Ba3Au4In4 (Immm) by r2SCAN meta-GGA → plasma frequency 3.30 eV, vF,rms 5.44 ×10⁵ m/s, ρ·λ 26.8 ×10⁻¹⁶ Ω m², minimum plasma frequency 3.23 eV, highest plasma frequency ωp in any direction 3.41 eV, resistivity × MFP along the best axis 24.8 ×10⁻¹⁶ Ω m²
BaMg6Sn4 (P-6m2) by r2SCAN meta-GGA → plasma frequency 3.06 eV, vF,rms 6.64 ×10⁵ m/s, ρ·λ 36.1 ×10⁻¹⁶ Ω m², minimum plasma frequency 1.61 eV, highest plasma frequency ωp in any direction 3.57 eV, resistivity × MFP along the best axis 26.8 ×10⁻¹⁶ Ω m²
TiCoNiPt (Pmmm) by r2SCAN meta-GGA → plasma frequency 3.18 eV, vF,rms 4.12 ×10⁵ m/s, ρ·λ 23.0 ×10⁻¹⁶ Ω m², minimum plasma frequency 2.82 eV, highest plasma frequency ωp in any direction 3.61 eV, resistivity × MFP along the best axis 18.5 ×10⁻¹⁶ Ω m²
La3Ge2Cl (Immm) by r2SCAN meta-GGA → plasma frequency 1.15 eV, vF,rms 2.88 ×10⁵ m/s, ρ·λ 119 ×10⁻¹⁶ Ω m², minimum plasma frequency 0.95 eV, highest plasma frequency ωp in any direction 1.34 eV, resistivity × MFP along the best axis 85.0 ×10⁻¹⁶ Ω m²
Zr6MnRu5 (Immm) by r2SCAN meta-GGA → plasma frequency 4.60 eV, vF,rms 7.33 ×10⁵ m/s, ρ·λ 17.8 ×10⁻¹⁶ Ω m², minimum plasma frequency 4.53 eV, highest plasma frequency ωp in any direction 4.69 eV, resistivity × MFP along the best axis 17.1 ×10⁻¹⁶ Ω m²
CaIn3 (P63/mmc) by r2SCAN meta-GGA → plasma frequency 5.56 eV, vF,rms 8.96 ×10⁵ m/s, ρ·λ 15.3 ×10⁻¹⁶ Ω m², minimum plasma frequency 5.40 eV, highest plasma frequency ωp in any direction 5.85 eV, resistivity × MFP along the best axis 13.9 ×10⁻¹⁶ Ω m²
Ce2SnO2 (I4/mmm) by r2SCAN meta-GGA → plasma frequency 2.46 eV, vF,rms 3.16 ×10⁵ m/s, ρ·λ 34.8 ×10⁻¹⁶ Ω m², minimum plasma frequency 0.54 eV, highest plasma frequency ωp in any direction 2.99 eV, resistivity × MFP along the best axis 24.3 ×10⁻¹⁶ Ω m²
La4Pd12Sn (Im-3m) by r2SCAN meta-GGA → plasma frequency 3.15 eV, vF,rms 4.93 ×10⁵ m/s, ρ·λ 26.9 ×10⁻¹⁶ Ω m²
Ag6Au2Ga (C2/m) by r2SCAN meta-GGA → plasma frequency 7.05 eV, vF,rms 11.4 ×10⁵ m/s, ρ·λ 11.8 ×10⁻¹⁶ Ω m², minimum plasma frequency 6.71 eV, highest plasma frequency ωp in any direction 7.37 eV, resistivity × MFP along the best axis 10.1 ×10⁻¹⁶ Ω m²
V2Ni6Pt (C2/m) by r2SCAN meta-GGA → plasma frequency 2.85 eV, vF,rms 2.06 ×10⁵ m/s, ρ·λ 13.6 ×10⁻¹⁶ Ω m², minimum plasma frequency 2.34 eV, highest plasma frequency ωp in any direction 3.26 eV, resistivity × MFP along the best axis 10.7 ×10⁻¹⁶ Ω m²
Ni3Al2 (P63/mmc) by r2SCAN meta-GGA → plasma frequency 2.30 eV, vF,rms 3.33 ×10⁵ m/s, ρ·λ 34.9 ×10⁻¹⁶ Ω m², minimum plasma frequency 2.11 eV, highest plasma frequency ωp in any direction 2.64 eV, resistivity × MFP along the best axis 30.7 ×10⁻¹⁶ Ω m²
LaY2Ni2B2N3 (I4/mmm) by r2SCAN meta-GGA → plasma frequency 3.39 eV, vF,rms 4.36 ×10⁵ m/s, ρ·λ 19.6 ×10⁻¹⁶ Ω m², minimum plasma frequency 2.37 eV, highest plasma frequency ωp in any direction 3.80 eV, resistivity × MFP along the best axis 15.8 ×10⁻¹⁶ Ω m²
Er5NiPb3 (P63/mcm) by r2SCAN meta-GGA → plasma frequency 2.38 eV, vF,rms 2.66 ×10⁵ m/s, ρ·λ 25.8 ×10⁻¹⁶ Ω m², minimum plasma frequency 1.87 eV, highest plasma frequency ωp in any direction 3.16 eV, resistivity × MFP along the best axis 16.9 ×10⁻¹⁶ Ω m²
MgZr2N (R3m) by r2SCAN meta-GGA → plasma frequency 3.65 eV, vF,rms 4.09 ×10⁵ m/s, ρ·λ 16.0 ×10⁻¹⁶ Ω m², minimum plasma frequency 3.10 eV, highest plasma frequency ωp in any direction 3.89 eV, resistivity × MFP along the best axis 14.4 ×10⁻¹⁶ Ω m²
Ba3AgZn3 (C2/m) by r2SCAN meta-GGA → plasma frequency 2.38 eV, vF,rms 2.85 ×10⁵ m/s, ρ·λ 26.4 ×10⁻¹⁶ Ω m², minimum plasma frequency 1.69 eV, highest plasma frequency ωp in any direction 2.77 eV, resistivity × MFP along the best axis 20.7 ×10⁻¹⁶ Ω m²
Ba2PdAg (Fm-3m) by r2SCAN meta-GGA → plasma frequency 4.34 eV, vF,rms 6.67 ×10⁵ m/s, ρ·λ 18.1 ×10⁻¹⁶ Ω m²
SrPdCuAl (R3m) by r2SCAN meta-GGA → plasma frequency 5.95 eV, vF,rms 7.94 ×10⁵ m/s, ρ·λ 11.9 ×10⁻¹⁶ Ω m², minimum plasma frequency 2.98 eV, highest plasma frequency ωp in any direction 6.98 eV, resistivity × MFP along the best axis 8.94 ×10⁻¹⁶ Ω m²
Rh2Ga3 (I4/mmm) by r2SCAN meta-GGA → plasma frequency 4.05 eV, vF,rms 3.80 ×10⁵ m/s, ρ·λ 12.1 ×10⁻¹⁶ Ω m², minimum plasma frequency 2.56 eV, highest plasma frequency ωp in any direction 4.62 eV, resistivity × MFP along the best axis 9.21 ×10⁻¹⁶ Ω m²
SrNiPdGa2 (I-4m2) by r2SCAN meta-GGA → plasma frequency 5.38 eV, vF,rms 6.09 ×10⁵ m/s, ρ·λ 11.0 ×10⁻¹⁶ Ω m², minimum plasma frequency 5.00 eV, highest plasma frequency ωp in any direction 5.56 eV, resistivity × MFP along the best axis 9.80 ×10⁻¹⁶ Ω m²
CaMgRhIn3 (Pmma) by r2SCAN meta-GGA → plasma frequency 3.81 eV, vF,rms 5.78 ×10⁵ m/s, ρ·λ 20.9 ×10⁻¹⁶ Ω m², minimum plasma frequency 3.12 eV, highest plasma frequency ωp in any direction 4.79 eV, resistivity × MFP along the best axis 13.3 ×10⁻¹⁶ Ω m²
V6Ni7 (R-3m) by r2SCAN meta-GGA → plasma frequency 2.63 eV, vF,rms 1.77 ×10⁵ m/s, ρ·λ 13.9 ×10⁻¹⁶ Ω m², minimum plasma frequency 2.43 eV, highest plasma frequency ωp in any direction 2.73 eV, resistivity × MFP along the best axis 13.2 ×10⁻¹⁶ Ω m²
Ta4Ir5Ga (Pmmm) by r2SCAN meta-GGA → plasma frequency 5.86 eV, vF,rms 5.62 ×10⁵ m/s, ρ·λ 8.84 ×10⁻¹⁶ Ω m², minimum plasma frequency 3.42 eV, highest plasma frequency ωp in any direction 7.13 eV, resistivity × MFP along the best axis 5.89 ×10⁻¹⁶ Ω m²
ThGa2 (P6/mmm) by r2SCAN meta-GGA → plasma frequency 2.87 eV, vF,rms 6.02 ×10⁵ m/s, ρ·λ 36.8 ×10⁻¹⁶ Ω m², minimum plasma frequency 2.59 eV, highest plasma frequency ωp in any direction 2.99 eV, resistivity × MFP along the best axis 34.0 ×10⁻¹⁶ Ω m²
La2YMg2 (Cmmm) by r2SCAN meta-GGA → plasma frequency 3.00 eV, vF,rms 3.48 ×10⁵ m/s, ρ·λ 21.4 ×10⁻¹⁶ Ω m², minimum plasma frequency 2.38 eV, highest plasma frequency ωp in any direction 3.60 eV, resistivity × MFP along the best axis 15.2 ×10⁻¹⁶ Ω m²
Ni8Ir2Zn (C2/m) by r2SCAN meta-GGA → plasma frequency 3.47 eV, vF,rms 2.31 ×10⁵ m/s, ρ·λ 12.1 ×10⁻¹⁶ Ω m², minimum plasma frequency 3.05 eV, highest plasma frequency ωp in any direction 3.71 eV, resistivity × MFP along the best axis 10.1 ×10⁻¹⁶ Ω m²
Fr2Tl3Pb (C2/c) by r2SCAN meta-GGA → plasma frequency 3.11 eV, vF,rms 6.63 ×10⁵ m/s, ρ·λ 35.1 ×10⁻¹⁶ Ω m², minimum plasma frequency 0.46 eV, highest plasma frequency ωp in any direction 5.31 eV, resistivity × MFP along the best axis 12.2 ×10⁻¹⁶ Ω m²
Sc6IrPt5 (Cmmm) by r2SCAN meta-GGA → plasma frequency 6.47 eV, vF,rms 7.38 ×10⁵ m/s, ρ·λ 8.90 ×10⁻¹⁶ Ω m², minimum plasma frequency 6.36 eV, highest plasma frequency ωp in any direction 6.56 eV, resistivity × MFP along the best axis 8.79 ×10⁻¹⁶ Ω m²
Sc2CoAs (P21/m) by r2SCAN meta-GGA → plasma frequency 1.68 eV, vF,rms 2.63 ×10⁵ m/s, ρ·λ 47.9 ×10⁻¹⁶ Ω m², minimum plasma frequency 0.62 eV, highest plasma frequency ωp in any direction 2.40 eV, resistivity × MFP along the best axis 24.8 ×10⁻¹⁶ Ω m²
CaLaPtAu (F-43m) by r2SCAN meta-GGA → plasma frequency 5.19 eV, vF,rms 6.51 ×10⁵ m/s, ρ·λ 12.1 ×10⁻¹⁶ Ω m²
La8Ir2Pt3 (C2/m) by r2SCAN meta-GGA → plasma frequency 2.35 eV, vF,rms 2.95 ×10⁵ m/s, ρ·λ 28.3 ×10⁻¹⁶ Ω m², minimum plasma frequency 2.26 eV, highest plasma frequency ωp in any direction 2.49 eV, resistivity × MFP along the best axis 25.0 ×10⁻¹⁶ Ω m²
Sr4NiAu (C2/c) by r2SCAN meta-GGA → plasma frequency 2.32 eV, vF,rms 3.48 ×10⁵ m/s, ρ·λ 33.8 ×10⁻¹⁶ Ω m², minimum plasma frequency 2.02 eV, highest plasma frequency ωp in any direction 2.64 eV, resistivity × MFP along the best axis 27.6 ×10⁻¹⁶ Ω m²
CaNi2Si3 (Cmcm) by r2SCAN meta-GGA → plasma frequency 2.30 eV, vF,rms 3.69 ×10⁵ m/s, ρ·λ 37.1 ×10⁻¹⁶ Ω m², minimum plasma frequency 1.89 eV, highest plasma frequency ωp in any direction 2.57 eV, resistivity × MFP along the best axis 32.7 ×10⁻¹⁶ Ω m²